| compound | space group | system | functional | result |
|---|---|---|---|---|
| LaMgZn2Si2 | P-3m1, No. 164 | - | r2SCAN | n(Si 3p) per atom summed over filled states 3.7; DOS-weighted average of E − EF over occupied Si 3p states -3.17 eV |
| spinel Y2CdS4 (110) | Fd-3m, No. 227 | terminated by half a plane of Y over S, from the bulk band edges | r²SCAN+rVV10 | E_vac − E_CBM 4.04 eV |
| Ca3Mg2Cu2Sb4 | P-3m1, No. 164 | - | r²SCAN+rVV10 | average Bader volume per Ca atom 14.7 Å3; average Bader volume per Mg atom 7.2 Å3; average Bader volume per Cu atom 19.3 Å3; average Bader volume per Sb atom 44.8 Å3 |
| Sr2LaRuO6 | P2_1/c, No. 14 | - | r2SCAN | convex hull distance ΔE_hull 25 meV/atom; cohesive energy 5.72 eV per atom; theoretical density 5.79 g/cc |
| Li2SrSnSe4 | I-42m, No. 121 | point defect Na_{Li}, 1/8 substitution | PET-OMAD-S (machine-learned potential) | ΔE_sub 0.41 eV |
| ordered Mg0.25Hg0.75Se0.25Te0.75 | R3m, No. 160 | - | PBEsol | heat of formation -0.33 eV per atom |
| PbMoF6 | R-3, No. 148 | - | PBEsol | B0 5 GPa |
| ordered Cs0.5Rb1.5Te | P-4m2, No. 115 | - | WC | elastic Debye temperature θD 109.6 K |
| BaSrMgSe3 | Pnma, No. 62 | at 300 kelvin | r²SCAN+rVV10 | lattice thermal conductivity along the a axis 1.6 W/mK; κph ∥ b 2.2 W/mK; c-axis phonon thermal conductivity kph 1.2 W/mK |
| Rh2CoSn (100) | I4/mmm, No. 139 | 8.0-Å-thick slab | PET-OMat-S (machine-learned potential) | specific surface energy 1.63 J/m2 |
| BaCaMnS3 | Pnma, No. 62 | - | r2SCAN | n(Ba 5p) per atom summed over filled states 6.0; VBM-referenced center of mass of the occupied Ba 5p partial DOS -12.55 eV; n(Mn 3d) per atom summed over filled states 5.4; VBM-referenced center of mass of the occupied Mn 3d partial DOS -2.38 eV; n(S 3p) per atom summed over filled states 5.3; VBM-referenced center of mass of the occupied S 3p partial DOS -2.35 eV |
| SrGa12O19 | P63/mmc | - | r²SCAN+rVV10 | B0 203 GPa |
| Hf4Ni2Al5 | P2/m, No. 10 | - | r2SCAN | density of states at the Fermi level with spin-orbit coupling 0.41 per eV per atom; binding energy per atom relative to free atoms (SOC included) 5.12 eV per atom |
| Li2PbGeTeS2Se | Cm, No. 8 | - | HSE06 | heat of formation -0.77 eV per atom |
| CsLaIn2Br6 | R3, No. 146 | - | r²SCAN+rVV10 | electron DOS effective mass 21 m_0; 300 K effective density of conduction-band states NC 2.5e+21 cm^-3; energy of the next conduction band above the lowest one 0.03 eV; mh 2.9 m_0; density-of-states mass md* for holes 2.6 m_0; NV (300 K) 1e+20 cm^-3 |
| LaMgPd2Ga2 | P-3m1, No. 164 | - | r2SCAN | C11 162 GPa; C12 69.7 GPa; C13 54.9 GPa; C33 125 GPa; C44 32.4 GPa; C14 22.5 GPa |